First-principles data

Mn2CoAl in F-43m by PBEsol+SOC -> net magnetic moment 7.07 μB/formula unit
CeCuSn in P63/mmc by r²SCAN -> net magnetic moment 1.04 μB/formula unit
stannite Ag₂CdGeSe₄ by r2SCAN+rVV10 -> net magnetic moment 0.00 μB/formula unit
monoclinic barium lanthanum iridium oxide Ba₄LaIr₃O₁₂ in C2/m by r²SCAN -> net magnetic moment 0.00 μB/formula unit
triclinic indium vanadium oxide InV₃O₈ in P1 by r2SCAN+U -> net magnetic moment 2.00 μB/formula unit
trigonal Au-Bi compound AuBi₂ in P-3m1 by r2SCAN+rVV10 -> net magnetic moment 0.00 μB/formula unit
orthorhombic cobalt metagermanate (CoGeO₃) in Fddd by r2SCAN+U -> net magnetic moment 0.00 μB/formula unit
trigonal molybdenum palladium phosphide MoPdP₈ in P-31c by r²SCAN -> net magnetic moment 0.00 μB/formula unit
tetragonal Sc-Mg-Ag compound Sc₄Mg₃Ag₃ in P4/nmm by r²SCAN (remark: the magnetic order is undecided) -> net magnetic moment 0.00 μB/formula unit
tetragonal Co-Zn compound Co₂Zn in I4/mmm by r²SCAN -> net magnetic moment 3.3 μB/formula unit
tetragonal V-Ni-Cu-Zn compound VNi₁₂CuZn₂ in P4/mmm by r²SCAN -> net magnetic moment 4.36 μB/formula unit
hexagonal lithium copper zinc silicide Li₄CuZnSi₂ in P-6m2 by r²SCAN -> net magnetic moment 0.00 μB/formula unit
zinc-blende gallium(III) phosphide in F-43m by r²SCAN -> net magnetic moment 0.00 μB/formula unit
rhombohedral bismuth gallium selenide Bi₃GaSe₆ in R3m by r2SCAN+rVV10 -> net magnetic moment 0.00 μB/formula unit
cubic Sc-Co-Ni-Sn compound ScCoNiSn in F-43m by GGA-PBEsol (remark: the magnetic order is undecided) -> net magnetic moment 0.00 μB/formula unit
La6Mn4P4O7 in P-4m2 by r²SCAN -> net magnetic moment 0.00 μB/formula unit
monoclinic sodium neptunium plutonium sulfide Na₂NpPuS₄ in P2/m by r²SCAN -> net magnetic moment 9.00 μB/formula unit
La3S4 in I-43d by PBE0 -> net magnetic moment 0.00 μB/formula unit
brannerite-type zinc metavanadate in C2/m by r²SCAN -> net magnetic moment 0.00 μB/formula unit
CrCoB in Fmmm by LDA -> net magnetic moment 1.05 μB/formula unit
orthorhombic Cd1 Hg8 K4 Pb1 S16 Tl2 in F222 by r²SCAN -> net magnetic moment 0.00 μB/formula unit
TaW2ReSe8 in Pmm2 by r2SCAN+D3(BJ) -> net magnetic moment 0.39 μB/formula unit
triclinic Cs1 Li11 S16 Sb2 Ta2 in P-1 by r2SCAN+rVV10 -> net magnetic moment 0.00 μB/formula unit
triclinic lanthanum neptunium oxide La₃Np₂O₁₀ in P-1 by r2SCAN+U -> net magnetic moment 3.0 μB/formula unit
orthorhombic Mn-Fe-Al compound MnFe₃Al₂ in Cmmm by LDA -> net magnetic moment 1.48 μB/formula unit
rhombohedral trimagnesium dinitride (Mg₃N₂) in R-3 by r²SCAN -> net magnetic moment 0.00 μB/formula unit
ZrSe2 in P-3m1 by HSE -> net magnetic moment 0.00 μB/formula unit
tetragonal Mo-Co-Ga compound MoCo₅Ga₄ in P4/mmm by r²SCAN -> net magnetic moment 0.05 μB/formula unit
orthorhombic niobium iron germanide Nb₂FeGe₄ in Cmcm by GGA-PBE (remark: another spin order may be lower) -> net magnetic moment 2.7 μB/formula unit
Rb2ZnTiO4 in C2221 by r²SCAN -> net magnetic moment 0.00 μB/formula unit
rhombohedral Hf-Os-Au compound Hf₃Os₂Au₂ in R3 by r²SCAN -> net magnetic moment 0.00 μB/formula unit
Cd3In in Pm-3m by r2SCAN+rVV10 -> net magnetic moment 0.00 μB/formula unit